Compound	Space group	Case	Method	Computed bandgap [eV]	expt.
RhPt$_{3}$	#123	-	hybrid DFT (HSE06)	0.00	-
Cs2RbPdF6	I4/mmm	-	hybrid DFT (HSE06)	2.93	-
titania(B)	#12	+0.5% uniaxial strain along [001]	DFT (PBEsol)	2.80	TiO2 (TiO2 (B), C2/m): band gap = 3.0 eV (n-type)
Na4PaU3S8	R-3m	-	hybrid DFT (HSE06)	0.00	-
TiSi$_{39}$C$_{40}$	#8	-	OFR2	2.12	-
FeNiTe	P-3m1	-	r2SCAN+rVV10	0.00	-